{"formula": "Ge0.45Te0.55 glass", "xc": "r2SCAN+rVV10", "remark": "a learned potential made the glass", "density (d) [g/cm^3]": 5.544, "Young's modulus E [GPa]": 27.635, "mean coordination number": 2.920, "mean bond distance [Å]": 2.727, "formation energy per atom (E_form) [eV atom⁻¹]": 0.061}
{"formula": "NH4CdCl3", "sg": "Pnma", "xc": "r2SCAN+rVV10", "theoretical density [g/cm^3]": 3.01, "experiment": "density = 2.93 g/cm³ (orthorhombic, 298 K)"}
{"formula": "Zn0.49Ge0.22Hf0.17Sn0.12O1.51 glass", "xc": "r2SCAN+rVV10", "remark": "a learned potential made the glass", "density (d) [g/cm^3]": 6.336, "Young's modulus E [GPa]": 106.719, "mean cationic coordination number ⟨CN⟩": 4.959, "mean bond distance [Å]": 1.992, "formation energy per atom (E_form) [eV atom⁻¹]": -2.093}
{"formula": "Si0.63Al0.37O1.815 glass", "xc": "r2SCAN+rVV10", "remark": "a learned potential made the glass", "density (d) [g/cm^3]": 2.356, "Young's modulus E [GPa]": 79.942, "mean cationic coordination number ⟨CN⟩": 4.079, "mean bond distance [Å]": 1.681, "formation energy per atom (E_form) [eV atom⁻¹]": -3.004}
{"formula": "Zr0.54Hf0.46Ox glass", "xc": "r2SCAN+rVV10", "remark": "a learned potential made the glass", "mass per unit volume [g/cm^3]": 7.14}
{"formula": "HoBr2F", "sg": "Cmcm", "xc": "r2SCAN+rVV10", "theoretical density [g/cm^3]": 5.41, "decomposition energy (negative if stable) [meV/atom]": 68}
{"formula": "Y5Al12GeN18", "sg": "Pm", "case": "spin-unpolarized", "xc": "r2SCANh", "theoretical density [g/cm^3]": 4.15}
{"formula": "Hf3Si4C7", "sg": "R3m", "xc": "r2SCAN meta-GGA", "theoretical density [g/cm^3]": 6.862, "average nearest-neighbor distance ⟨d_NN⟩ [Å]": 1.960, "unit-cell parameter a [Å]": 3.262, "lattice constant c [Å]": 57.67, "⟨d⟩ from the Hf site to its 4 NNs [Å]": 2.116}
{"formula": "barium metaantimonate", "sg": "P-31m", "xc": "r2SCAN+rVV10", "theoretical density [g/cm^3]": 5.63, "decomposition energy (negative if stable) [meV/atom]": -132, "cohesion energy [eV atom⁻¹]": 4.90}
{"formula": "barium zinc germanide Ba4Zn3Ge5", "sg": "P-6m2", "xc": "r2SCAN meta-GGA", "theoretical density [g/cm^3]": 5.51}
{"formula": "MnVSe3F", "sg": "Cm", "xc": "r2SCAN+rVV10", "theoretical density [g/cm^3]": 5.15, "decomposition energy (negative if stable) [meV/atom]": 48, "cohesion energy [eV atom⁻¹]": 4.21, "density of states at the Fermi energy [per eV per atom]": 0.40}
{"formula": "niobium vanadium oxide NbV7O20", "sg": "P1", "xc": "r2SCAN meta-GGA", "theoretical density [g/cm^3]": 3.05, "decomposition energy (negative if stable) [meV/atom]": 31, "cohesion energy [eV atom⁻¹]": 5.93}